SnGeTe₂ [Cm]
functional: SevenNet-0 (machine-learned potential)
unit cell volume: 247.0 Å³
number of atoms in the cell: 8

VNbO₅ [Pnma]
functional: r2SCAN
unit cell volume: 462.0 Å³
number of formula units Z: 4

In₂NaKTe₄ [P4/mcc]
functional: r2SCAN+rVV10
unit cell volume: 516.8 Å³
number of atoms in the cell: 16

rock-salt ScN [Fm-3m]
functional: r2SCAN-L
unit cell volume: 91.02 Å³
number of formula units Z: 4

Be₄Na₁₀Si₄O₁₇ [P4̄3m]
functional: r2SCAN
unit cell volume: 381.5 Å³
number of formula units Z: 1
volume per atom: 10.90 Å³

SrNb4VO12 [P1]
functional: r2SCAN+U
unit cell volume (18 atoms): 237.4 Å³

Zr4Cr2IrRh [P4/mmm]
functional: PBEsol
unit cell volume: 134.5 Å³
number of formula units Z: 1
volume per atom: 16.82 Å³

Sr₂₄Ti₇O₄₀C [I4̄m2]
functional: r2SCANh
unit cell volume: 2134 Å³
number of atoms in the cell: 144

Am6MoO12 [R-3]
functional: r2SCAN
unit cell volume (hexagonal axes, Z = 3): 830.5 Å³

W₂TiSe₆ [R3̄]
functional: rev-vdW-DF2
unit cell volume (hexagonal axes, Z = 3): 559.5 Å³

LuRbCs₂Cl₆ [Fm3̄m]
functional: r2SCAN0
unit cell volume (40 atoms): 1450 Å³
volume per atom: 36.26 Å³

Sr-åkermanite (Sr2MgSi2O7) [P-421m]
functional: vdW-DF2
unit cell volume: 350.2 Å³
number of atoms in the cell: 24

In₂NP [P6̄m2]
functional: rVV10
unit cell volume: 101.8 Å³
number of atoms in the cell: 4

Ga₄AsN₃ [P4̄3m]
functional: PET-OMAD-S (machine-learned potential)
unit cell volume: 110.7 Å³
number of formula units Z: 1
volume per atom: 13.84 Å³

GaCuSeTe [R3m]
functional: LDA
unit cell volume (hexagonal axes): 286.8 Å³
number of atoms in the cell: 12

ZrTiO4 [I41/a]
functional: PET-OMat-S (machine-learned potential)
unit cell volume (24 atoms): 264.1 Å³
volume per atom: 11.00 Å³

1T-niobium(IV) telluride [P3̄m1]
functional: PBE+D2
unit cell volume: 80.50 Å³
number of formula units Z: 1

CsClF₆ [R3̄]
functional: HSE06
unit cell volume (hexagonal axes): 437.6 Å³
number of formula units Z: 3

rock-salt thorium nitride
functional: r2SCAN
unit cell volume: 138.1 Å³
number of formula units Z: 4
volume per atom: 17.27 Å³

Hg₂Pb₂Se₃Te [Pm]
functional: PBEsol
unit cell volume (8 atoms): 248.6 Å³
volume per atom: 31.08 Å³

C₆H₁₄Cl₄CoAs₂ [P2₁/c]
functional: r2SCAN+rVV10
unit cell volume: 1253 Å³
number of atoms in the cell: 108

Zr₃TiS₄Se₄ [P3m1]
functional: rev-vdW-DF2
unit cell volume (12 atoms): 274.7 Å³

InScN₂ [P4/mmm]
functional: PBE
unit cell volume: 49.04 Å³
number of formula units Z: 1

TaOsLi₄O₇ [P1]
functional: r2SCAN
unit cell volume (Z = 1): 133.5 Å³

gallium(III) fluoride [Fd3̄m]
functional: r2SCAN
unit cell volume: 1017 Å³
number of formula units Z: 16

SbSeO [I4/mmm]
functional: PBEsol
unit cell volume: 225.4 Å³
number of atoms in the cell: 12

Zn₅CdS₅Se [P3m1]
functional: Stillinger-Weber (force field)
unit cell volume (Z = 1): 253.4 Å³

Sn₂AgZnSr [I4̄m2]
functional: r2SCAN
unit cell volume: 251.2 Å³
number of formula units Z: 2

CdAu₄La₂Ge [R3̄m]
functional: SevenNet-l3i5 (machine-learned potential)
remark: doubtful: it relaxed to a cell whose proportions differ from the given one's by over 8%
unit cell volume (hexagonal axes): 565.8 Å³
number of formula units Z: 3
volume per atom: 23.58 Å³

CoNbGe [F4̄3m]
functional: LDA
unit cell volume (Z = 4): 175.6 Å³

WSi2 [Fddd]
functional: TM
unit cell volume (Z = 8): 318.5 Å³

SnGe₂STe₂ [P3m1]
functional: PBE
unit cell volume: 165.1 Å³
number of atoms in the cell: 6